DFT results

RhSn (#221)
functional: PBE
unit cell volume (2 atoms): 34.92 Å³
volume per atom: 17.46 Å³

Co₃PdSi₄ (#146)
functional: r2SCAN
unit cell volume (hexagonal axes, Z = 3): 272.9 Å³
volume per atom: 11.37 Å³

La₃P₅Ti (#193)
functional: r2SCAN
unit cell volume: 387.5 Å³
number of atoms in the cell: 18
volume per atom: 21.53 Å³

Ag₂Nb₂O₃Se₃ (#146)
functional: SevenNet-l3i5 (machine-learned potential)
unit cell volume (hexagonal axes, Z = 3): 572.2 Å³